Computed values

| Compound | Symmetry | Case | Method | Formation energy of the defect with the Fermi level at mid-gap, under growth conditions that favour it [eV] |
|---|---|---|---|---|
| Hg₄TeS₃ | Pmn2₁ | H interstitial (Hᵢ) | the study of a defect (r2SCAN, against HSE06's band edges) | 0.33 |
| Cd4Te3Se | Pmm2 | Sn on Te's site | the study of a defect (r2SCAN+rVV10, against HSE06's band edges) | 1.92 |
| TaGaO₄ | Pnc2 | Ga-site Cu (Cu_Ga) | the study of a defect (r2SCAN, against HSE06's band edges) | 0.61 |
| IrSc₄BiSb₄I₃₀ | P1 | Sc-site Mg (Mg_Sc) | the study of a defect (r2SCAN+rVV10, against HSE06's band edges, with one trapped carrier's self-interaction removed) | -0.14 |